Calculated properties

At the r²SCAN level, HfTi2Ni2Pd2As4 (space group Pm) shows a formation energy of -0.79 eV/atom.

According to HSE06, tetragonal LiAgIn$_{2}$S$_{4}$ (space group I$\bar{4}$) has a formation energy of -0.82 eV/atom.

At the r²SCAN level, tetragonal BaPd$_{2}$Ga$_{2}$ (space group I4/mmm) shows a formation energy of -0.64 eV/atom.

At the r²SCAN+U level, orthorhombic LuCo$_{2}$CmO$_{6}$ (space group Pmc2$_{1}$) shows a formation energy of -2.49 eV/atom.

According to PBEsol, tetragonal TiTa$_{2}$Mo$_{3}$ (space group P4/mmm) has a formation energy of -0.13 eV/atom.

At the HSE06 level, La3Mn2Sb3O14 (space group R-3m) shows a formation energy of -2.37 eV/atom.

According to HSE06, orthorhombic Cu$_{3}$Mo$_{13}$ (space group Amm2) has a formation energy of 0.25 eV/atom.

At the PBEsol level, orthorhombic Al$_{5}$GaP$_{5}$As (space group Pmm2) shows a formation energy of -0.52 eV/atom.

According to WC, TiRuRhGe (space group F-43m) (remark: doubtful: it includes the strain energy of another functional's geometry) has a formation energy of -0.65 eV/atom.

According to r²SCAN+rVV10, monoclinic Ba$_{3}$Pr$_{2}$UAs$_{6}$ (space group C2/m) has a formation energy of -1.40 eV/atom.

At the MS-PBEl level, CaPdGa6 (space group P4/mmm) (remark: doubtful: the cell isn't fully relaxed) shows a formation energy of -0.46 eV/atom.

According to r²SCAN, Li4CrU3S8 (space group C2/m) has a formation energy of -1.61 eV/atom.

At the r²SCAN+U level, orthorhombic V$_{2}$W$_{2}$O$_{11}$ (space group P2$_{1}$2$_{1}$2$_{1}$) shows a formation energy of -2.22 eV/atom.

According to r²SCAN+rVV10, PbSe3 (space group P21/m) has a formation energy of -0.23 eV/atom.

At the rVV10 level, monoclinic MoF$_{3}$ (molybdenum trifluoride) (space group C2/m) shows a formation energy of -2.35 eV/atom.

At the r²SCAN level, monoclinic K$_{2}$ScUS$_{4}$ (space group P2/m) shows a formation energy of -1.90 eV/atom.

According to r²SCAN-L, orthorhombic K$_{4}$Nb$_{2}$S$_{11}$ (space group Pca2$_{1}$) has a formation energy of -1.05 eV/atom.

According to HSE06, tetragonal TaW$_{7}$ (space group I4/mmm) has a formation energy of -0.06 eV/atom.

According to r²SCAN+rVV10, monoclinic NbIrSe$_{4}$ (space group Cm) has a formation energy of -0.75 eV/atom.

According to MS2, trigonal Ni$_{2}$In$_{2}$Ge (space group P$\bar{3}$m1) (remark: doubtful: it includes the strain energy of another functional's geometry) has a formation energy of -0.19 eV/atom.

According to r²SCAN, orthorhombic La$_{5}$Ga$_{2}$P (space group Pnma) has a formation energy of -0.78 eV/atom.

At the r²SCAN level, tetragonal Y$_{3}$Ir$_{2}$In (space group P4/mmm) shows a formation energy of -0.80 eV/atom.

According to r²SCAN, tetragonal Sc$_{2}$MoGe$_{2}$ (space group P4/mbm) has a formation energy of -0.67 eV/atom.

At the vdW-DF-cx level, tetragonal ScZr$_{4}$Cu (space group P4/mmm) (remark: doubtful: it includes the strain energy of another functional's geometry) shows a formation energy of -0.04 eV/atom.